Computed values

With r2SCAN with HSE06 band edges, we obtain for F substituting for O (FO) in Al$_{4}$CO$_{4}$ (Cmc2$_{1}$) (site 4a at 0 0.44 0.7, in the growth that favours it most) a charge-state +1 formation energy (E$_{F}$ at the VB maximum) of -2.37 eV and a charge-state -1 formation energy (E$_{F}$ at the VB maximum) of 6.81 eV.
With r2SCAN meta-GGA, we obtain for Rb2(AsF6)Br (C2/m) a mean atomic volume of 20.8 A^3/atom.
With r2SCAN+rVV10, we obtain for Ca$_{2}$InSbP (P2$_{1}$/m) a L* value of 72, an a* coordinate in CIELAB color space of 4, a b* of 9 and a colour coordinate C* (CIELAB) of 9.
Calculations on Sc4AgIn3 (P4/mmm) with r2SCAN meta-GGA yield a minimum Sc–Ag interatomic distance of 2.94 Å and a minimum Sc–In interatomic distance of 3.09 Å.
Calculations on Ti8CoCu3 (P4/mmm) with r2SCAN meta-GGA yield an elastic modulus c$_{11}$ of 226 GPa, an elastic modulus c$_{12}$ of 74.1 GPa, an elastic modulus c$_{13}$ of 112 GPa, an elastic modulus c$_{33}$ of 173 GPa, an elastic modulus c$_{44}$ of 87.3 GPa and an elastic modulus c$_{66}$ of 51.9 GPa.
Calculations on Cr2NiCN (Cmc21) with PBEsol+DMFT yield a maximum PM-phase persistent d-shell moment of 0.384 Bohr magnetons, a highest instantaneous on-site magnetic moment of the d electrons of 1.995 Bohr magnetons and a m*/m$_{band}$ of 1.447.
With r2SCAN meta-GGA, we obtain for the (001) surface plane of ZnHfN$_{2}$ (I4$_{1}$/amd) (N termination above ZnHf, from the bulk band edges) a surface EA of 2.39 eV.
With r2SCAN meta-GGA, we obtain for Pd$_{2}$NiSn (Fm$\bar{3}$m) (on the lattice of Pd2AgSn) a mean density of states in a window of roughly ±0.2 eV centred on E$_{F}$ of 0.780 states/eV per atom, a Fermi velocity averaged over the Fermi surface of 4.418 10⁵ m/s, a near-E$_{F}$ spin polarization of -43.21 % and a maximum local spin moment of 0.575 Bohr magnetons.
Calculations on the neutral O vacancy (VO) in La$_{4}$O$_{4}$Se$_{3}$ (Amm2) (site 2b at 0.5 0 0.61, O-rich) with r2SCAN meta-GGA yield an unrelaxed defect formation energy of 7.04 eV.
Calculations on Sc$_{6}$Cu$_{5}$Ga (Cmmm) with r2SCAN meta-GGA yield a R(450 nm) of 35 %, a R(550 nm) of 38 %, a R(633 nm) of 43 % and a R(650 nm) of 44 %.
With r2SCAN+rVV10, we obtain for BaLaO2Cl (P4mm) an electron eff. mass (ab plane) of 0.57 m0 and an electron m* (∥ c) of 0.64 m0.
Calculations on CdSnSBr2 (Cmcm) with r2SCAN+rVV10 yield an in-plane m$_{e}$* of 0.48 m0, a m*$_{DOS}$ (electrons) of 0.95 m0, an effective density of states at the conduction band edge at room temperature of 2.3e+19 per cm³, a gap to the next-higher conduction band of 0.30 eV, an effective mass (holes) of 1.9 m0 and an effective hole mass in the layer plane of 1.7 m0.
With r2SCAN meta-GGA, we obtain for Pr$_{7}$Hg$_{3}$ (P6$_{3}$mc) an incompressibility of 42 GPa.
With r2SCAN shifted to the HSE06 gap, we obtain for ruarsite (RuAsS) (P21/c) a refractive index at 589 nm in a direction 27° from the a axis of 4.73, a n (E ∥ b, λ = 589 nm) of 5.19 and a RI at 589 nm (48° from the c axis) of 5.38.
Calculations on the Ti(11$\bar{2}$0)/1L-InSe contact with r2SCAN+rVV10 with HSE06 band edges (remark: the sheet didn't stay whole; this method failed a lab check: a barrier's change between two contacts, against spectra) yield a φ$_{Bn}$ of 0.990 eV and a φ$_{Bp}$ of 1.42 eV.
Calculations on F substituting for O (FO) in Ag$_{10}$Si$_{4}$O$_{13}$ (P$\bar{1}$) (site 2i at 0.02 0.79 0.12, in equilibrium with the phases into which the crystal would decompose) with r2SCAN with HSE06 band edges yield a charge-state +1 formation energy (E$_{F}$ at the VB maximum) of -0.10 eV, a charge-state 0 formation energy (E$_{F}$ at the VB maximum) of 1.48 eV and a charge-state -1 formation energy (E$_{F}$ at the VB maximum) of 3.85 eV.